First-principles data

## SnSb$_2$O$_6$ (#15)
GGA-PBEsol results
remark: doubtful: differences from other cells or methods may come from unequal k-meshes, smearings or other settings
lowest ω$_{opt}$(Γ) (< 0 if imaginary): 63.65 cm⁻¹

## Bi2O2Se (I4/mmm)
r²SCAN results
lowest ω$_{opt}$(Γ) (< 0 if imaginary): 15.90 cm⁻¹

## Al$_2$Si$_2$O$_7$ (#12)
GGA-PBEsol results
lowest ω$_{opt}$(Γ) (< 0 if imaginary): 41.62 cm⁻¹
direction-averaged optical dielectric constant: 3.073
n$_∞$ (orientational average): 1.753
expt.: Al2Si2O7 (high-pressure phase): refractive index 1.757 (at 589 nm, mean index, synthesised above about 100 kbar, possible OH content)

## scheelite calcium tungsten oxide, at 3 gigapascals
r²SCAN results
lowest ω$_{opt}$(Γ) (< 0 if imaginary): 83.62 cm⁻¹

## Sr6SnPbNF (F-43m)
GGA-PBEsol results
lowest ω$_{opt}$(Γ) (< 0 if imaginary): 13.23 cm⁻¹

## Nb$_5$Ni (#65), biaxial ε$_∥$ = +1%, (001) plane
GGA-PBEsol results
lowest ω$_{opt}$(Γ) (< 0 if imaginary): 99.70 cm⁻¹

## CuSnS$_3$ (#148), -1.5% axial strain in the [0001] direction
rVV10 results
lowest ω$_{opt}$(Γ) (< 0 if imaginary): 54.68 cm⁻¹

## TaW$_6$ (#166)
EAM (force field) results
lowest ω$_{opt}$(Γ) (< 0 if imaginary): 126.2 cm⁻¹

## Sr$_2$K$_2$NiO$_2$Se$_2$ (#139)
MACE-MPA-0 (machine-learned potential) results
lowest ω$_{opt}$(Γ) (< 0 if imaginary): -120.1 cm⁻¹

## Ca$_2$Pd$_3$Si (#166)
HISS results
lowest ω$_{opt}$(Γ) (< 0 if imaginary): 75.24 cm⁻¹

## Ga2Se5 (I4/m)
r²SCAN results
lowest ω$_{opt}$(Γ) (< 0 if imaginary): 93.29 cm⁻¹
average lattice thermal conductivity at 300 K: 2.877 W/(m·K)
κ$_{ph}$(300 K) perpendicular to the c axis: 2.208 W/(m·K)
c-axis component of the lattice thermal conductivity tensor at 300 K: 4.215 W/(m·K)
average κ$_L$ at 300 K (isotopically pure): 2.913 W/(m·K)

## ZrSnS$_3$Se (#156)
rVV10 results
lowest ω$_{opt}$(Γ) (< 0 if imaginary): 25.21 cm⁻¹